Computed values

Crystal	Theory	Remark	Result
Fm-3m SrO(100) on P212121 BaGeO3(001)	r²SCAN+rVV10	-	work per unit area to separate the interface into two free surfaces 0.579 J m-2; shortest film–substrate distance 2.54 Å; interfacial dipole 0.204 eV
film of Im-3m lithium(110) on Pm-3m HoTl(110)	r²SCAN+rVV10	-	work per unit area to separate the interface into two free surfaces 1.37 J m-2; shortest film–substrate distance 2.77 Å; Φ(film) − Φ(substrate) -0.616 eV
film of Pnma calcium zirconate (010) on Pnnm iron diphosphide (101)	r²SCAN+rVV10	-	work per unit area to separate the interface into two free surfaces 1.71 J m-2; shortest film–substrate distance 1.70 Å; interfacial dipole -1.33 eV
film of P4_2/mnm molybdenum dioxide (001) on Pbcn divanadium carbide (110), fit 2	r²SCAN+rVV10	-	work per unit area to separate the interface into two free surfaces 4.53 J m-2; shortest film–substrate distance 1.85 Å; Φ(film) − Φ(substrate) 0.522 eV
Pm-3m CuAu3(111) on R-3m Ge4As2Te7(0001)	r²SCAN+rVV10	this method failed a lab check: work of separation	work per unit area to separate the interface into two free surfaces 0.84 J m-2
film of Pa-3 SrN2O6(100) on I-42d CaGeN2(001)	r²SCAN+rVV10	-	work per unit area to separate the interface into two free surfaces 1.10 J m-2; shortest film–substrate distance 2.31 Å; interfacial dipole 0.60 eV
film of Immm Nb3B4(001) on Pnma calcium scandate (001)	r²SCAN+rVV10	this method failed a lab check: work of separation	work per unit area to separate the interface into two free surfaces 2.48 J m-2
film of Fm-3m zirconium dodecaboride (110) on R-3c lanthanum aluminate (11-20)	r²SCAN+rVV10	this method failed a lab check: work of separation	work per unit area to separate the interface into two free surfaces 2.19 J m-2
film of R-3c aluminum fluoride (0001) on R-3m barium orthovanadate (0001), fit 2	r²SCAN+rVV10	-	work per unit area to separate the interface into two free surfaces 0.191 J m-2; shortest film–substrate distance 2.93 Å; interfacial dipole 0.0501 eV
film of P-3c1 Mg4Nb2O9(0001) on P-3m1 hafnium diselenide (0001)	r²SCAN+rVV10	-	work per unit area to separate the interface into two free surfaces 0.40 J m-2; shortest film–substrate distance 2.77 Å; interfacial dipole -0.40 eV
film of Fm-3m copper(111) on R3c silver thioarsenite (11-20)	r²SCAN+rVV10	this method failed a lab check: work of separation	work per unit area to separate the interface into two free surfaces 1.47 J m-2
P21/c MoO2(100) on R-3m LiCoO2(0001), fit 2	r²SCAN+rVV10	this method failed a lab check: work of separation	work per unit area to separate the interface into two free surfaces 1.08 J m-2
film of Fm-3m potassium oxide (110) on F-43m beryllium selenide (110)	r²SCAN+rVV10	-	work per unit area to separate the interface into two free surfaces 1.13 J m-2; shortest film–substrate distance 1.44 Å; interfacial dipole -2.51 eV
film of F-43m gallium nitride (111)B on F-43m silicon carbide (111)A, fit 4	r²SCAN+rVV10	-	work per unit area to separate the interface into two free surfaces 7.49 J m-2; shortest film–substrate distance 1.82 Å; interfacial dipole -1.25 eV
film of C2/m tantalum diantimonide (10-1) on Fm-3m nickel(100), fit 2	r²SCAN+rVV10	-	work per unit area to separate the interface into two free surfaces 2.43 J m-2; shortest film–substrate distance 2.36 Å; Φ(film) − Φ(substrate) -0.225 eV
Fm-3m Rh(100) on Cmcm Ta3N5(110)	r²SCAN+rVV10	this method failed a lab check: work of separation	work per unit area to separate the interface into two free surfaces 2.52 J m-2
BaO-terminated barium stannate (001)–palladium(111) interface	r²SCAN+rVV10	this method failed a lab check: a work of adhesion's change between two substrates	reversible work per unit area to separate the interface into two free surfaces 0.94 J m-2; metal–substrate work of adhesion Wa (not exceeding 2σ_metal) 0.94 J m-2; Young contact angle θY 120 degrees
Cmcm YSi(010) on Fm-3m Ir(111), fit 4	r²SCAN+rVV10	-	work per unit area to separate the interface into two free surfaces 3.34 J m-2; shortest film–substrate distance 2.40 Å; Φ(film) − Φ(substrate) -3.11 eV
lanthanum oxybromide (001)–Pt3Sn(111) interface	r²SCAN+rVV10	this method failed a lab check: a work of adhesion's change between two substrates	reversible work per unit area to separate the interface into two free surfaces 0.37 J m-2; metal–substrate work of adhesion Wa (not exceeding 2σ_metal) 0.37 J m-2; Young contact angle θY 142 degrees
film of P3_121 tellurium(10-10) on I4_1/amd scandium phosphate (100)	r²SCAN+rVV10	-	work per unit area to separate the interface into two free surfaces 0.352 J m-2; shortest film–substrate distance 3.13 Å; interfacial dipole -0.638 eV
film of P6_3/mmc niobium diselenide (0001) on R-3m antimony(0001)	r²SCAN+rVV10	-	work per unit area to separate the interface into two free surfaces 0.443 J m-2; shortest film–substrate distance 3.12 Å; Φ(film) − Φ(substrate) 1.62 eV
F-43m TbNiSb(110) on Fd-3m Si(110)	r²SCAN+rVV10	-	work per unit area to separate the interface into two free surfaces 2.24 J m-2; shortest film–substrate distance 2.28 Å; interfacial dipole -1.42 eV
niobium pentoxide (100)–silver(111) interface	r²SCAN+rVV10	this method failed a lab check: a work of adhesion's change between two substrates	reversible work per unit area to separate the interface into two free surfaces 0.66 J m-2; metal–substrate work of adhesion Wa (not exceeding 2σ_metal) 0.66 J m-2; Young contact angle θY 118 degrees
film of I4/mmm terbium oxytelluride (101) on Pmc2_1 AlInN2(010) [wurtzite (10-10)]	r²SCAN+rVV10	-	work per unit area to separate the interface into two free surfaces 1.30 J m-2; shortest film–substrate distance 2.20 Å; interfacial dipole -1.64 eV